Computed values

According to r2SCAN with HSE06 band edges, zinc-site lithium in stannite GaZn2CuS4 (in the growth regime where the defect forms most readily) has a formation energy in the 0 charge state with the Fermi level at the valence band maximum of 1.08 eV and a formation energy in the -1 charge state with the Fermi level at the valence band maximum of 1.20 eV. At the r2SCAN+rVV10 level, BeZnSe2 (#160) shows a rigidity modulus of 39 GPa and a Young's modulus of elasticity of 100 GPa. At the DFT-r2SCAN level, hexagonal Dy(OH)3 (P63/m) shows an average phonon frequency of the Dy atoms of 134 cm⁻¹, an average phonon frequency of the O atoms of 401 cm⁻¹ and an average phonon frequency of the H atoms of 1614 cm⁻¹. At the DFT-PBEsol level, the (100) facet of AlIn2As2Sb (#119) (8.6 Å thick film) shows a surface electron affinity χ of 4.0 eV. According to r2SCAN+rVV10, a-ITO (In:Sn = 65:35) (remark: a learned potential made the glass) has a volumetric mass density of 6.733 g/cc, a Young's modulus of elasticity of 110.825 GPa, a mean cationic coordination number ⟨CN⟩ of 5.689, a mean bond length ⟨d⟩ of 2.120 Å and a formation energy per atom (E_form) of -1.772 eV/atom. As measured, FeF3 (D0_12, R-3c) has a density of 3.52 g/cm³. At the r2SCAN+U level, ReO3-type FeF3 (#221) shows a ρ_calc of 3.27 g/cc and an E_hull (compound itself excluded from the hull) of 9 meV atom⁻¹. According to HISS, Th4SiGe3Se4 (C2/m) has a theoretical band-gap energy of 0.0 eV. According to DFT-PBEsol, AlWS4 (#65) (remark: without LO-TO splitting) has an ω_max(Γ) of 436 cm⁻¹.